Computed values

[r2SCAN meta-GGA] triclinic Cl₄I₂InNa₃ (space group P-1, #2), (001) biaxial strain, ε = +2%: lowest Γ-point phonon frequency excluding acoustic modes (imaginary reported as negative) = 25.54 cm^-1
[DFT-LDA] CaCu2SiS4 (space group I-42m): lowest Γ-point phonon frequency excluding acoustic modes (imaginary reported as negative) = 52.53 cm^-1